MoHfCa2O6 (P2_1/c) / r²SCAN+U / highest phonon frequency 792 cm-1 / mean phonon frequency 331 cm-1 / Debye temperature of the mean phonon frequency 635 K / widest phonon gap 71 cm-1 / zero point energy 61.5 meV/atom / isochoric specific heat at 298 K 0.439 J/(g K)
Cd4TeSe2S (I-42m) / r²SCAN+rVV10 / highest phonon frequency 285 cm-1 / highest longitudinal phonon frequency at gamma 285 cm-1 / mean phonon frequency 130 cm-1 / Debye temperature of the mean phonon frequency 250 K / widest phonon gap 66 cm-1 / zero point energy 24.2 meV/atom
BiMg2ZrO6 (R3) / DFT-r2SCAN (remark: may be too low, without LO-TO splitting) / highest phonon frequency 666 cm-1
K3Y(BO3)2 (Pnnm) / DFT-r2SCAN / highest phonon frequency 1342 cm-1 / mean phonon frequency 419 cm-1 / Debye temperature of the mean phonon frequency 804 K / widest phonon gap 219 cm-1 / zero point energy 78.0 meV/atom / isochoric specific heat at 298 K 0.666 J/(g K)
erbium ferrite orthoferrite / r²SCAN+U / highest phonon frequency 656 cm-1 / mean phonon frequency 333 cm-1 / Debye temperature of the mean phonon frequency 639 K / widest phonon gap 22 cm-1 / zero point energy 61.9 meV/atom / isochoric specific heat at 298 K 0.363 J/(g K)
CaSrBa2S4 (P2/m) / r²SCAN+rVV10 / highest phonon frequency 292 cm-1 / highest longitudinal phonon frequency at gamma 292 cm-1 / mean phonon frequency 155 cm-1 / Debye temperature of the mean phonon frequency 297 K / widest phonon gap 0 cm-1 / zero point energy 28.8 meV/atom
Sr6YSc(BO3)6 (R-3) / DFT-r2SCAN / highest phonon frequency 1360 cm-1 / highest longitudinal phonon frequency at gamma 1355 cm-1 / mean phonon frequency 470 cm-1 / Debye temperature of the mean phonon frequency 901 K / widest phonon gap 248 cm-1 / zero point energy 87.4 meV/atom
IrTe6Cl3 (R-3c) / r²SCAN+rVV10 / highest phonon frequency 205 cm-1 / highest longitudinal phonon frequency at gamma 204 cm-1 / mean phonon frequency 123 cm-1 / Debye temperature of the mean phonon frequency 237 K / widest phonon gap 0 cm-1 / zero point energy 22.9 meV/atom
HgCu2GeSe2S2 (Fmm2) / DFT-r2SCAN (remark: may be too low, without LO-TO splitting) / highest phonon frequency 352 cm-1
V2Bi4O11 (Cm) / DFT-r2SCAN / highest phonon frequency 974 cm-1 / highest longitudinal phonon frequency at gamma 959 cm-1
Cs3AsO4 (caesium arsenate) (Pnma) / DFT-r2SCAN / highest phonon frequency 816 cm-1 / highest longitudinal phonon frequency at gamma 816 cm-1 / mean phonon frequency 254 cm-1 / Debye temperature of the mean phonon frequency 487 K / widest phonon gap 352 cm-1 / zero point energy 47.2 meV/atom
SnCdSbAs (I2_12_12_1) / r²SCAN+rVV10 (remark: may be too low, without LO-TO splitting) / highest phonon frequency 216 cm-1